DFT results

orthorhombic F5NaSn2 (Ccce, #68) / r2SCAN+rVV10 / D_calc 4.70 g/cm3 / E_hull (compound itself excluded from the hull) 28 meV/atom / E_coh 4.15 eV/atom; vs observed: F5NaSn2 (tetragonal): density = 4.24 g/cm³ (293 K)
Na2HfO3 (C2/m) / r2SCAN / D_calc 6.17 g/cm3 / E_coh 5.69 eV/atom
CaCoNiAs2 (I-4m2), (100) surface, 8.0 Å film / PBEsol / net magnetization 0.04 Bohr magnetons per atom
Re3Os4N (P-6m2) / r2SCAN / ρ(300 K) for 8 nm × 8 nm wire from r2SCAN 23.1 uOhm cm